DFT results

With DFT (r2SCAN), we obtain for Zr5CS5 in C2/m a wavelength of the reflectance dip of 420 nm and a reflectivity at the dip of 20 %.

Calculations on carbon on the antimony site in Ca3SbBO3 in P6_3/mmc, No. 194 (in the growth that favours it most) with r²SCAN with HSE06 band edges yield a charge-state +2 formation energy (EF at the VB maximum) of 4.32 eV, a charge-state +1 formation energy (EF at the VB maximum) of 4.34 eV, a charge-state 0 formation energy (EF at the VB maximum) of 5.06 eV and a charge-state -1 formation energy (EF at the VB maximum) of 6.39 eV.